Formula & Space group & Theory & Remark & Result \\
\hline
CdSnSTe & Cm, #8 & r2SCAN & - & volume of the unit cell 885.7 Å³; number of formula units Z 8 \\
Zr$_3$Ir$_6$Fe$_2$Co & C2/m, #12 & HSE06 & doubtful: the cell isn't fully relaxed & volume of the unit cell (24 atoms) 370.2 Å³; volume per atom 15.42 Å³ \\
KVO$_2$F$_2$ & P2$_1$/m, #11 & r2SCAN+rVV10 & - & volume of the unit cell 174.1 Å³; number of formula units Z 2 \\
Ca$_2$NbO$_4$ & I4/mmm, #139 & PBEsol & - & volume of the unit cell (14 atoms) 186.1 Å³ \\
BaNpMoO6 & P312 & r2SCAN & - & volume of the unit cell 151.2 Å³; number of formula units Z 1 \\
BaO & P6$_3$/mmc, #194 & r2SCAN & - & volume of the unit cell (Z = 2) 99.37 Å³ \\
GeSiO4 & Cmmm & r2SCAN & - & volume of the unit cell 102.3 Å³; number of atoms in the cell 12; volume per atom 8.528 Å³ \\
BaSrIn$_2$O$_5$ & Cc, #9 & r2SCAN & - & volume of the unit cell (Z = 4) 586.9 Å³ \\
Mg$_2$HgS$_2$Se & P3m1, #156 & PBEsol & - & volume of the unit cell 147.7 Å³; number of formula units Z 1 \\
CuZr$_4$S$_8$ & P3m1, #156 & r2SCAN & - & volume of the unit cell (Z = 1) 281.7 Å³; volume per atom 21.67 Å³ \\
Na$_2$LaYSe$_4$ & P2/m, #10 & SevenNet-0 (machine-learned potential) & - & volume of the unit cell (8 atoms) 220.9 Å³ \\
Li$_3$InO$_3$ & R-3c, #167 & r2SCAN+rVV10 & - & volume of the unit cell (hexagonal axes, 42 atoms) 461.6 Å³ \\
LiMg$_2$Pt & Fm-3m, #225 & PBEsol & - & volume of the unit cell 258.1 Å³; number of atoms in the cell 16 \\
Ru3Co5 & Pmm2 & PBEsol & - & volume of the unit cell (Z = 1) 90.96 Å³; volume per atom 11.37 Å³ \\
HfCo$_3$B & Pm-3m, #221 & BEEF-vdW & - & volume of the unit cell (Z = 1) 57.53 Å³ \\
Sr$_7$CaAs$_4$ & R3m, #160 & PBEsol & - & volume of the unit cell (hexagonal axes) 1509 Å³; number of formula units Z 3 \\
Nb$_2$PN & P6$_3$/mmc, #194 & r2SCAN & - & volume of the unit cell (8 atoms) 107.8 Å³ \\
ScGe$_2$SbSe$_5$ & P3m1, #156 & rev-vdW-DF2 & - & volume of the unit cell 217.1 Å³; number of formula units Z 1; volume per atom 24.12 Å³ \\
ZrGe & P2$_1$/m, #11 & PET-OMAD-S (machine-learned potential) & - & volume of the unit cell 73.32 Å³; number of atoms in the cell 4 \\
Fr2KYbF6 & Fm-3m & r2SCAN & - & volume of the unit cell 844.4 Å³; number of formula units Z 4 \\
MoMn$_2$Al$_5$ & I4/mmm, #139 & PBEsol & - & volume of the unit cell 220.2 Å³; number of atoms in the cell 16 \\
Sc$_3$Hf$_2$ZrRu$_3$Ir$_3$ & Imm2, #44 & r2SCAN & - & volume of the unit cell (24 atoms) 403.7 Å³; volume per atom 16.82 Å³ \\
NbW$_2$Mo & P4mm, #99 & PBE & - & volume of the unit cell (Z = 1) 65.84 Å³; volume per atom 16.46 Å³ \\
Au2Bi3 & P63/mmc & HISS & - & volume of the unit cell 271.0 Å³; number of formula units Z 2 \\